{"compound": "Nb₃Mo₃AgAl", "space_group": "Pmm2, No. 25", "method": "TM", "unit-cell volume [Å³]": 131.0, "number of atoms in the cell": 8}
{"compound": "Cs2SrSiSe4", "space_group": "P21/c", "method": "DFT (r2SCAN)", "unit-cell volume [Å³]": 1085, "number of atoms in the cell": 32}
{"compound": "Ga₂SiTe", "space_group": "I4̄2d, No. 122", "method": "r2SCAN+rVV10", "unit-cell volume (Z = 4) [Å³]": 407.8}
{"compound": "LiBaSrAu", "space_group": "Pmmn, No. 59", "method": "DFT (r2SCAN)", "unit-cell volume [Å³]": 279.0, "number of atoms in the cell": 8}
{"compound": "Nb₂FeNiS₂", "space_group": "Pm, No. 6", "method": "PET-OMat-S (machine-learned potential)", "remark": "doubtful: it relaxed to a cell whose proportions differ from the given one's by over 8%", "unit-cell volume (6 atoms) [Å³]": 87.13}
{"compound": "HfNb₂TiSi₄", "space_group": "R3m, No. 160", "method": "DFT (PBEsol)", "unit-cell volume (hexagonal axes) [Å³]": 405.7, "number of atoms in the cell": 24}
{"compound": "La₂FeVO₆", "space_group": "C2/m, No. 12", "method": "r2SCAN+U", "unit-cell volume [Å³]": 244.2, "number of formula units Z": 2}
{"compound": "SrPbTi₂O₆", "space_group": "P4/mmm, No. 123", "method": "optB88-vdW", "unit-cell volume (10 atoms) [Å³]": 123.5}